## Ba2GeTe2Se2 (P21/m)
r2SCAN with spin–orbit coupling results
r²SCAN energy gap with spin-orbit interaction: 1.02 eV

## InSiO3 (P-31m)
r2SCAN results
pressure derivative of the band gap: 81.1 meV/GPa
theoretical band-gap deformation potential dE_g/d ln V: -10.5 eV
theoretical direct band gap deformation potential ∂E$_{g}$,dir/∂ln V: -10.5 eV
bulk modulus under hydrostatic loading: 130 GPa

## NaO$_{4}$Se (P$\bar{1}$)
PBEsol results
remark: doubtful
reciprocal of the direction-averaged inverse hole effective mass: 7.602 m0

## CrF$_{6}$Mo (R$\bar{3}$)
r2SCAN+U results
F$_{vib}$ including zero-point energy at 50 K: 58 meV/atom
F$_{vib}$ including zero-point energy at 100 K: 56 meV/atom
F$_{vib}$ including zero-point energy at 200 K: 46 meV/atom
F$_{vib}$ including zero-point energy at 298 K: 28 meV/atom
F$_{vib}$ including zero-point energy at 600 K: -65 meV/atom
F$_{vib}$ including zero-point energy at 1000 K: -246 meV/atom

## CrO$_{6}$PdTi (P4$_{2}$nm), at 600 K
r2SCAN results
cutoff frequency for 50% of the phonon heat transport in 100 nm grains: 111 cm^-1
cutoff frequency for 90% of the phonon heat transport in 100 nm grains: 302 cm^-1

## La6CuZn5 (Immm)
r2SCAN results
density of states at the Fermi level: 0.92 per eV per atom

## NbTi5C6 (P-3m1), +1.5% uniaxial strain along [0001]
r2SCAN results
lowest zone-centre optic mode frequency (negative when imaginary): 104.5 cm^-1

## AgNiTi (I4mm)
r2SCAN results
average partial charge on titanium by Bader partitioning: 1.43 e
average partial charge on nickel by Bader partitioning: -0.76 e
average partial charge on silver by Bader partitioning: -0.66 e